Calculated properties

[r2SCAN] arsenopyrite-type RuSbS: Frohlich mass (hole) = 0.70 mₑ, electron Fröhlich mass = 1.7 mₑ